Calculated properties

| crystal | system | theory | remark | result |
|---|---|---|---|---|
| a-SiO2 | Bi atom occupying a Si site (Bi_Si), site-averaged | HSE | this method failed its lab check; a learned potential made the glass; HSE06 spreads holes too much in silica; only 3 of 6 sites gave a value | effective Hubbard U in charge state 0 1.32 eV |
| a-Y2O3 | Mo atom occupying an Y site (Mo_Y), site-averaged | HSE | this method failed its lab check; a learned potential made the glass | effective Hubbard U in charge state +2 0.71 eV; effective Hubbard U in charge state +1 0.49 eV; effective Hubbard U in charge state 0 1.09 eV |
| a-Al2SiO5 | Co atom occupying an Al site (Co_Al), site-averaged | HSE | this method failed its lab check; a learned potential made the glass; HSE06 spreads holes too much in silica | effective Hubbard U in charge state -1 3.39 eV |
| a-La2O3 | Co atom occupying a La site (Co_La), site-averaged | HSE | this method failed its lab check; a learned potential made the glass | effective Hubbard U in charge state 0 1.13 eV; effective Hubbard U in charge state -1 1.82 eV |
| a-Si3N4 | B at an interstitial site (B_i), site-averaged | HSE | this method failed its lab check in oxides; a learned potential made the glass | effective Hubbard U in charge state +2 -0.69 eV |
| amorphous SnO2 | interstitial Ag, mean over sites | HSE | this method failed its lab check; a learned potential made the glass; only 3 of 6 sites gave a value | effective Hubbard U in charge state +2 0.51 eV |